Simulation summary

Compound, Symmetry, Method, Result
K₂HgBrCl₃, "Cm, #8", PET-OMat-S+D3(BJ) (machine-learned potential), formation energy -1.59 eV per atom
AgScSe₂(10-12) deposited on Ba₂PCl(0001), -, r2SCAN+rVV10, shortest distance across 2.44 Å